Within r2SCAN, monoclinic BaGaAlO4 (C2) is found to have a vibrational contribution to the entropy at 50 K of 18.9 J/(mol K), a vibrational contribution to the entropy at 100 K of 50.4 J/(mol K), a vibrational contribution to the entropy at 200 K of 108.5 J/(mol K), a vibrational contribution to the entropy at 298 K of 155.4 J/(mol K), a vibrational contribution to the entropy at 600 K of 258.3 J/(mol K) and a vibrational contribution to the entropy at 1000 K of 342.3 J/(mol K).
Within r2SCAN, tetragonal BaCu2As2 (I4/mmm) is found to have a vibrational contribution to the entropy at 50 K of 33.5 J/(mol K), a vibrational contribution to the entropy at 100 K of 86.5 J/(mol K), a vibrational contribution to the entropy at 200 K of 161.0 J/(mol K), a vibrational contribution to the entropy at 298 K of 208.0 J/(mol K), a vibrational contribution to the entropy at 600 K of 294.0 J/(mol K) and a vibrational contribution to the entropy at 1000 K of 357.0 J/(mol K).
Within r2SCAN, cubic Sr2P7Br (P213) is found to have a vibrational contribution to the entropy at 50 K of 53 J/(mol K), a vibrational contribution to the entropy at 100 K of 123 J/(mol K), a vibrational contribution to the entropy at 200 K of 236 J/(mol K), a vibrational contribution to the entropy at 298 K of 318 J/(mol K), a vibrational contribution to the entropy at 600 K of 481 J/(mol K) and a vibrational contribution to the entropy at 1000 K of 605 J/(mol K).
rhombohedral Sc3RhO6 (R-3) was studied in r2SCAN, where its vibrational contribution to the entropy at 50 K equals 5 J/(mol K), its vibrational contribution to the entropy at 100 K equals 27 J/(mol K), its vibrational contribution to the entropy at 200 K equals 95 J/(mol K), its vibrational contribution to the entropy at 298 K equals 161 J/(mol K), its vibrational contribution to the entropy at 600 K equals 309 J/(mol K) and its vibrational contribution to the entropy at 1000 K equals 431 J/(mol K).